Calculated properties

GaS4Sc6 (#63) was studied in r2SCAN, where its mean Sc Bader volume equals 12.4 Å3, its mean Ga Bader volume equals 34.5 Å3 and its mean S Bader volume equals 24.5 Å3.

Within r2SCAN+rVV10, BaCaFeSe3 (#63) is found to have a mean Ba Bader volume of 27.3 Å3, a mean Ca Bader volume of 13.4 Å3, a mean Fe Bader volume of 14.3 Å3 and a mean Se Bader volume of 35.5 Å3.

Within r2SCAN+U, CsCe(CO3)2 (C2/c) is found to have a mean Cs Bader volume of 34.0 Å3, a mean Ce Bader volume of 18.0 Å3, a mean C Bader volume of 3.2 Å3 and a mean O Bader volume of 16.2 Å3.

Within r2SCAN, RbHgIrF6 (P312) is found to have a mean Rb Bader volume of 27.4 Å3, a mean Hg Bader volume of 21.4 Å3, a mean Ir Bader volume of 14.1 Å3 and a mean F Bader volume of 15.8 Å3.

Au4InSi3Sr2 (#115) was studied in r2SCAN, where its mean Sr Bader volume equals 18.2 Å3, its mean Au Bader volume equals 25.5 Å3, its mean In Bader volume equals 20.0 Å3 and its mean Si Bader volume equals 17.5 Å3.

Rh2GeSb (P21/m) was studied in r2SCAN, where its mean Rh Bader volume equals 17.2 Å3, its mean Ge Bader volume equals 14.6 Å3 and its mean Sb Bader volume equals 18.8 Å3.

Within r2SCAN, Ag5La2Zn5 (#47) is found to have a mean La Bader volume of 23.3 Å3, a mean Ag Bader volume of 20.2 Å3 and a mean Zn Bader volume of 17.3 Å3.

Within r2SCAN, stannite-type copper zinc germanium sulfide is found to have a mean Cu Bader volume of 13.6 Å3, a mean Zn Bader volume of 13.1 Å3, a mean Ge Bader volume of 13.3 Å3 and a mean S Bader volume of 23.6 Å3.

Within r2SCAN, Si4W3Zr2 (#62) is found to have a mean Zr Bader volume of 13.6 Å3, a mean W Bader volume of 16.6 Å3 and a mean Si Bader volume of 15.8 Å3.

Within r2SCAN+U, CeFeO3 orthoferrite is found to have a mean Ce Bader volume of 16.9 Å3, a mean Fe Bader volume of 7.3 Å3 and a mean O Bader volume of 12.1 Å3.

Within r2SCAN, Sc14YZr (#123) is found to have a mean Y Bader volume of 25.7 Å3, a mean Sc Bader volume of 22.6 Å3 and a mean Zr Bader volume of 49.8 Å3.

CaFe5P3 (Cmcm) was studied in r2SCAN, where its mean Ca Bader volume equals 13.2 Å3, its mean Fe Bader volume equals 11.4 Å3 and its mean P Bader volume equals 18.4 Å3.

Within r2SCAN, Ir2ScY2 (#127) is found to have a mean Y Bader volume of 15.7 Å3, a mean Sc Bader volume of 15.8 Å3 and a mean Ir Bader volume of 30.5 Å3.

BaMgSi2 (Pnma) was studied in r2SCAN, where its mean Ba Bader volume equals 27.3 Å3, its mean Mg Bader volume equals 7.9 Å3 and its mean Si Bader volume equals 31.7 Å3.

Within r2SCAN, Ni3Si2Y (#194) is found to have a mean Y Bader volume of 15.1 Å3, a mean Ni Bader volume of 13.3 Å3 and a mean Si Bader volume of 15.1 Å3.

Within r2SCAN, Ni5Pt2Cu (I4/mmm) is found to have a mean Ni Bader volume of 10.6 Å3, a mean Pt Bader volume of 15.8 Å3 and a mean Cu Bader volume of 11.0 Å3.